Calculated properties

## manganese iron germanide (Mn3FeGe2) in Amm2, double counting: fixed, bands: pbesol, kelvin: 600
PBEsol+DMFT at 600 K with a fixed double counting results
smaller of the magnetic-ion shares of the valence and conduction band edge states in DMFT, taken as 0 when no gap exists or a wide band sets it: 0.00 %

## intermetallic Zr5CoRu4 in P4/mmm
r2SCAN results
net magnetic moment μ: 0.1 Bohr magnetons per atom

## barium gallium arsenide (BaGa2As2) in P21/c
r2SCAN and r2SCAN+rVV10 results
maximum polar-mode LO frequency ω_LO: 255 cm^-1

## ZnCd5Se3Te2S in Pm
PBEsol results
shear modulus (VRH average): 16.24 GPa
isotropic Young's modulus in the Voigt–Reuss–Hill (VRH) scheme: 43.99 GPa
Γ-point frequency of the computational cell's topmost phonon branch: 264.2 cm^-1
energy of mixing ΔE_mix (reference states: ZnCd5Se3Te3 and ZnCd5Se3S3, both in space group Pm): 4.220 meV per atom
VRH Poisson's ratio: 0.355
longitudinal wave speed c_L in a polycrystal: 3.593 km s⁻¹